Computed values

orthorhombic KIn₂Br₃ in No. 71 by PET-OMat-S (machine-learned potential) -> volume of the unit cell (12 atoms) 452.3 Å³, volume per atom 37.69 Å³
tetragonal LaPd₃Si in No. 99 by DFT-r2SCAN -> volume of the unit cell (Z = 1) 94.10 Å³
Si3Sn in P-4m2 by MACE-MPA-0 (machine-learned potential) -> volume of the unit cell 95.91 Å³, number of formula units Z 1
monoclinic U₂CoS₅ in No. 15 by DFT-PBEsol -> volume of the unit cell (Z = 4) 557.8 Å³, volume per atom 17.43 Å³
monoclinic nickel monosilicide (NiSi) in No. 12 by r2SCAN+SOC -> volume of the unit cell (Z = 8) 189.7 Å³, volume per atom 11.85 Å³
monoclinic AgCuIn₂Te₃S in No. 8 by DFT-r2SCAN -> volume of the unit cell 471.9 Å³, number of atoms in the cell 16
Ca2Ta2O7 in Fd-3m by DFT-r2SCAN -> volume of the unit cell 1142 Å³, number of atoms in the cell 88
triclinic HgRu(SO₄)₂ in No. 2 by DFT-r2SCAN -> volume of the unit cell 166.1 Å³, number of formula units Z 1
rhombohedral In₂BiGaO₆ in No. 146 by SevenNet-0 (machine-learned potential) -> volume of the unit cell (hexagonal axes) 392.9 Å³, number of formula units Z 3
rhombohedral CoRh₃O₈ in No. 166 by r2SCAN+rVV10 -> volume of the unit cell (hexagonal axes) 392.9 Å³, number of atoms in the cell 36, volume per atom 10.91 Å³
tetragonal dizirconium silicide (Zr₂Si) in No. 140 by MS0 -> volume of the unit cell (Z = 4) 232.6 Å³
LuY2Tc in Pnma by DFT-r2SCAN -> volume of the unit cell 419.5 Å³, number of formula units Z 4
monoclinic AgHgPSe₄ in No. 7 by DFT-PBEsol -> volume of the unit cell 336.8 Å³, number of atoms in the cell 14
tetragonal CaSnZr₂Se₆ in No. 123 by DFT-PBE -> volume of the unit cell 284.5 Å³, number of formula units Z 1
Ge2ZrHfO6 in Pmm2 by MACE-MPA-0 (machine-learned potential) -> volume of the unit cell 144.3 Å³, number of atoms in the cell 10, volume per atom 14.43 Å³
Bi7O5F11 in C2 by LAK -> volume of the unit cell (46 atoms) 705.6 Å³
tetragonal FeCu₄S₄ in No. 121 by DFT-r2SCAN -> volume of the unit cell (Z = 2) 299.5 Å³
monoclinic gallium vanadate (GaVO₄) in No. 12 by DFT-PBEsol -> volume of the unit cell 818.6 Å³, number of formula units Z 12, volume per atom 11.37 Å³
tetragonal In₄Al₂Sb₃As₃ in No. 115 by PET-OMat-S (machine-learned potential) -> volume of the unit cell (Z = 1) 369.5 Å³
K4AuCl3 in Pm-3m by AM05 -> volume of the unit cell (Z = 1) 269.9 Å³
Mg3Hg2Se5 in I-4m2 by PET-MAD-S 1.6 (machine-learned potential) -> volume of the unit cell 554.3 Å³, number of formula units Z 2, volume per atom 27.72 Å³
tetragonal MnPt₃Ni₁₂ in No. 123 by DFT-r2SCAN -> volume of the unit cell (Z = 1) 187.8 Å³, volume per atom 11.74 Å³
monoclinic IrPtCo₂Ni₄Si₈ in No. 8 by DFT-PBEsol -> volume of the unit cell (Z = 2) 398.9 Å³
cubic ZrIrAgIn in No. 216 by DFT-HSE06 -> volume of the unit cell (Z = 4) 289.7 Å³
zinc-blende aluminum phosphide in No. 216 by optB88-vdW -> volume of the unit cell (Z = 4) 166.4 Å³, volume per atom 20.80 Å³
cubic WIrGe in No. 216 by DFT-HSE06 -> volume of the unit cell 204.7 Å³, number of formula units Z 4
cubic Ti₃GaC in No. 221 by DFT-r2SCAN -> volume of the unit cell (5 atoms) 71.30 Å³
monoclinic Sr₃Al₂In₄ in No. 12 by DFT-PBEsol -> volume of the unit cell 504.1 Å³, number of atoms in the cell 18, volume per atom 28.01 Å³
orthorhombic V₄WSn in No. 65 by PET-MAD-S 1.6 (machine-learned potential) -> volume of the unit cell (12 atoms) 180.1 Å³, volume per atom 15.01 Å³
triclinic CoSnF₇ in No. 2 by r2SCAN+U+rVV10 -> volume of the unit cell 212.2 Å³, number of atoms in the cell 18
SnSi5 in I-4m2 by DFT (LDA) -> volume of the unit cell 262.9 Å³, number of formula units Z 2
tetragonal Cd₂Al₅ in No. 139 by PET-OMat-S (machine-learned potential) -> volume of the unit cell 260.8 Å³, number of atoms in the cell 14